First-principles data

[DFT-r2SCAN] hafnium manganese germanide (HfMn4Ge6) (Fmm2): shortest Mn–Ge bond length = 2.33 Å, shortest Hf–Ge bond length = 2.91 Å
[DFT-r2SCAN] ScZr2Rh3 intermetallic (P4/mmm): shortest Zr–Rh bond length = 2.81 Å, shortest Sc–Rh bond length = 2.82 Å
[r2SCAN+rVV10] cesium calcium promethium chloride (CsCaPmCl6) (P-31c): shortest Pm–Cl bond length = 2.72 Å, shortest Ca–Cl bond length = 2.73 Å, shortest Cs–Cl bond length = 3.44 Å
[DFT-r2SCAN] palladium sulfide (Pd3S) (I-4): shortest Pd–S bond length = 2.36 Å
[r2SCAN+rVV10] francium copper oxide (Fr2CuO2) (I4/mmm): shortest Cu–O bond length = 1.72 Å, shortest Fr–O bond length = 3.10 Å
[DFT-r2SCAN] YGaSi (I41md): shortest Ga–Si bond length = 2.34 Å, shortest Y–Ga bond length = 3.11 Å
[r2SCAN+rVV10] KYTeS (R3m): shortest Y–S bond length = 2.80 Å, shortest Y–Te bond length = 3.06 Å, shortest K–S bond length = 3.23 Å
[DFT-r2SCAN] scandium niobium germanide (ScNbGe) (I4/mmm): d_NN(Nb–Nb) = 2.75 Å, shortest Nb–Ge bond length = 2.80 Å, shortest Sc–Ge bond length = 2.82 Å
[DFT-r2SCAN] Ca4MgAl3 intermetallic (Pbcm): d_NN(Al–Al) = 2.73 Å, shortest Mg–Al bond length = 2.82 Å, shortest Ca–Al bond length = 3.15 Å
[DFT-r2SCAN] Ag4Zn2Al3 (C2/m): shortest Ag–Al bond length = 2.60 Å, shortest Ag–Zn bond length = 2.76 Å
[r2SCAN+rVV10] Ga4Ba5Te4S7 (Imm2): shortest Ga–S bond length = 2.23 Å, shortest Ga–Te bond length = 2.67 Å, shortest Ba–S bond length = 3.09 Å
[r2SCAN+rVV10] HgGaAlSe4 (I-4): shortest Al–Se bond length = 2.40 Å, shortest Ga–Se bond length = 2.42 Å, shortest Hg–Se bond length = 2.66 Å
[r2SCAN+rVV10] K2PdBi2 intermetallic (Cmcm): shortest Pd–Bi bond length = 2.74 Å, shortest K–Pd bond length = 3.21 Å, shortest K–Bi bond length = 3.54 Å
[DFT-r2SCAN] bismuth molybdenum selenide (BiMo6Se8) (R-3): shortest Mo–Se bond length = 2.51 Å, shortest Bi–Se bond length = 2.84 Å
[r2SCAN+rVV10] Sr3GeH2 (Cmcm): shortest Sr–H bond length = 2.39 Å, shortest Sr–Ge bond length = 3.37 Å
[r2SCAN+rVV10] CuKTeSe3 (P2_1/m): shortest Cu–Se bond length = 2.43 Å, shortest Te–Se bond length = 2.70 Å, shortest K–Se bond length = 3.28 Å
[r2SCAN+rVV10] cesium calcium magnesium arsenide (Cs2CaMgAs2) (P-4m2): shortest Ca–As bond length = 2.86 Å, shortest Mg–As bond length = 2.86 Å, shortest Cs–As bond length = 3.79 Å
[DFT-r2SCAN] NbCu2SmSr2O8 (I4/mcm): shortest Cu–O bond length = 1.94 Å, shortest Nb–O bond length = 1.95 Å, shortest Sm–O bond length = 2.44 Å, shortest Sr–O bond length = 2.72 Å
[r2SCAN+rVV10] silver bismuth telluride (Ag3BiTe4) (C2/m): shortest Ag–Te bond length = 2.76 Å, shortest Bi–Te bond length = 3.08 Å
[DFT-r2SCAN] silver gold germanide (Ag4Au3Ge) (Immm): shortest Ag–Au bond length = 2.84 Å, shortest Ag–Ge bond length = 2.84 Å
[DFT-r2SCAN] Sr2AgIn2 intermetallic (Amm2): shortest Ag–In bond length = 2.88 Å, shortest Sr–Ag bond length = 3.39 Å, shortest Sr–In bond length = 3.39 Å
[r2SCAN+rVV10] Fr8I3Br4 (C2/m): shortest Fr–Br bond length = 3.70 Å, shortest Fr–I bond length = 3.80 Å
[DFT-r2SCAN] TaNbMnFe intermetallic (F-43m): shortest Nb–Mn bond length = 2.65 Å, shortest Ta–Fe bond length = 2.65 Å, shortest Ta–Mn bond length = 2.65 Å
[DFT-r2SCAN] Mg3HfAu4 intermetallic (P4/mmm): shortest Mg–Au bond length = 2.82 Å, shortest Hf–Au bond length = 2.92 Å
[DFT-r2SCAN] Ag2SrP4O12 (P4/nbm): shortest P–O bond length = 1.49 Å, shortest Ag–O bond length = 2.40 Å, shortest Sr–O bond length = 2.59 Å
[DFT-r2SCAN] chromium iron phosphide (CrFe3P4) (Pm): shortest Fe–P bond length = 2.22 Å, shortest Cr–P bond length = 2.28 Å
[r2SCAN+rVV10] NH4CsI2 (I4_1/amd): shortest N–H bond length = 1.03 Å, shortest H–I bond length = 2.91 Å, shortest Cs–I bond length = 3.73 Å
[r2SCAN+rVV10] ReBrCl6 (C2/c): shortest Re–Cl bond length = 2.28 Å, shortest Br–Cl bond length = 2.41 Å
[DFT-r2SCAN] glaserite-type V2ScK3O8: shortest V–O bond length = 1.64 Å, shortest Sc–O bond length = 2.11 Å, shortest K–O bond length = 2.56 Å
[r2SCAN+rVV10] C6H4Cl2 (P21/c): shortest C–H bond length = 1.08 Å, d_NN(C–C) = 1.39 Å, shortest C–Cl bond length = 1.74 Å
[DFT-r2SCAN] LiNiNpS3 (P21/m): shortest Ni–S bond length = 2.26 Å, shortest Li–S bond length = 2.63 Å, shortest Np–S bond length = 2.67 Å
[r2SCAN+rVV10] thallium bismuth tin sulfide (Tl2Bi2SnS6) (P-31m): shortest Sn–S bond length = 2.59 Å, shortest Bi–S bond length = 2.82 Å, shortest Tl–S bond length = 3.25 Å